According to r2SCAN+rVV10, C2H12FFeN6O8S2 [C2/c] has a number of electrons in occupied 2p states per N atom of 4.2, an occupied N 2p band centre relative to the VBM of -4.77 eV, a number of electrons in occupied 1s states per H atom of 0.5, an occupied H 1s band centre relative to the VBM of -7.31 eV, a number of electrons in occupied 3p states per S atom of 1.2 and an occupied S 3p band centre relative to the VBM of -6.28 eV.

At the r2SCAN+SOC level, holes in scheelite-type NaTcO4 [I41/a] shows a peak τ-scaled power factor σS²/τ at 300 K of 17 ×10¹⁰ W/(m K² s), a peak τ-scaled power factor σS²/τ at 600 K of 27 ×10¹⁰ W/(m K² s) and a peak τ-scaled power factor σS²/τ at 900 K of 30 ×10¹⁰ W/(m K² s).

According to vdW-DF-cx, Cd3Hg2Se5 [Imm2] has a formation energy per atom of -0.40 eV/atom.

According to r²SCAN, Hf3Mn2Al [P4/mmm] has a Bader partial charge averaged over Hf sites of 1.07 e, a Bader partial charge averaged over Mn sites of -1.23 e and a Bader partial charge averaged over Al sites of -0.76 e.

At the r2SCAN+D4+SOC level, LiSb3O4Br2 [Amm2] (under biaxial strain of -1% in the (100) plane) shows a volume of 17.0 A^3/atom.

According to r2SCAN+rVV10, FrLi3Po2 [C2/m] has a convex hull distance ΔE_hull of 10 meV/atom, a density of 5.64 g/cc and a SOC-corrected formation energy of -0.944 eV/atom.

According to PET-OMat-S (machine-learned potential), MnFe2In [P4/mmm] has a formation energy per atom of 0.20 eV/atom.

At the PBEsol level, CsK2AsO4 [I-42m] (at 2.5 GPa) shows a static dielectric constant ε0 of 9.9.

According to r2SCAN+rVV10, Sr2LaSb2 [P-3m1] has a B0 of 37 GPa.

According to r²SCAN, Na3AlP3O9N [P213] has a convex hull distance ΔE_hull of 0.0 meV/atom, a cohesive energy Ec of 5.23 eV/atom and a density of 2.88 g/cc.

According to TASK, a two-dimensional crystal of In2TeSe [P-3m1] (2 ML) has a surface electron affinity χ of 3.93 eV.

According to HSE06, RbMnRu2O8 [P-1] has a theoretical band gap of 1.81 eV.

According to r²SCAN, YCu3P2(001) surface [C2/m] (slab thickness = 19.0 Å) has a DOS within ~0.2 eV of EF of 0.247 states/eV per atom.

According to r²SCAN, a molybdenum-site vacancy next to a selenium atom occupying a sulfur lattice site in 2H-MoS2 has an association energy (Se_S× + V_Mo× ⇌ (Se_S–V_Mo)×, > 0 is attractive) of 0.21 eV, an association energy (Se_S× + V_Mo′ ⇌ (Se_S–V_Mo)′, > 0 is attractive) of 0.21 eV and an association energy (Se_S× + V_Mo′′ ⇌ (Se_S–V_Mo)′′, > 0 is attractive) of 0.15 eV.

At the r2SCAN+rVV10 level, K6Si2OS6 [P21/c] shows a modulus of elasticity in shear of 15.0 GPa, a Young's modulus (Y) of 37.6 GPa, a lateral contraction ratio ν of 0.26, a density of 2.14 g/cc, an inverse volume compressibility of 25.0 GPa and a universal anisotropic index of 0.36.

At the r²SCAN level, Hf3RuN [Cmcm] shows a Bader partial charge averaged over Hf sites of 1.45 e, a Bader partial charge averaged over Ru sites of -2.38 e and a Bader partial charge averaged over N sites of -1.96 e.

According to r²SCAN, SrMgAg4In2 [R-3m] has a reflectivity (450 nm) of 64 %, a reflectivity (550 nm) of 56 %, a reflectivity (633 nm) of 74 % and a reflectivity (650 nm) of 76 %.

At the r²SCAN level, TiCuAl2 [P4/mmm] shows a second-order elastic constant C13 of 88.46 GPa, a second-order elastic constant C33 of 195.6 GPa, a second-order elastic constant C44 of 105.3 GPa, a Hill-averaged Poisson ratio of 0.230, a longitudinal wave velocity of the polycrystalline aggregate of 7.077 km s⁻¹ and a transverse sound velocity vt of the polycrystalline aggregate of 4.191 km s⁻¹.

At the r2SCAN+D3(BJ) level, BaCa [R-3m] shows a formation energy per atom of 0.07 eV/atom.

According to r²SCAN, Hf3RhIr2Al3 [P-62m] has a Hf 5d PDOS at EF (states/eV/Hf atom) of 0.45, a Rh 4d PDOS at EF (states/eV/Rh atom) of 0.47, an Ir 5d PDOS at EF (states/eV/Ir atom) of 0.35 and an Al 3p PDOS at EF (states/eV/Al atom) of 0.37.

At the HSE06+SOC level, n-type carriers in Sr2Pd3O8 [R-3m] shows a peak τ-scaled power factor σS²/τ at 300 K of 22 ×10¹⁰ W/(m K² s), a peak τ-scaled power factor σS²/τ at 600 K of 30 ×10¹⁰ W/(m K² s) and a peak τ-scaled power factor σS²/τ at 900 K of 32 ×10¹⁰ W/(m K² s).

At the r²SCAN level, L21 Ru2HfSn shows a volume of 16.4 A^3/atom.

At the r2SCAN+U level, tetragonal CeVO4 [I41/amd] shows an electric field gradient Vzz at V of -4.93 ×10²¹ V/m², a η of the EFG at V of 0.00, a V quadrupolar coupling magnitude of 6.19 MHz, a highest V NQR frequency of 1.33 MHz, an electric field gradient Vzz at O of 1.97 ×10²¹ V/m² and a η of the EFG at O of 0.52.

At the r2SCAN+U level, CaCrP2O7(100) surface [P-1] (terminated by O over O, O and Ca, from the bulk band edges) shows a VBM depth below vacuum of 5.47 eV.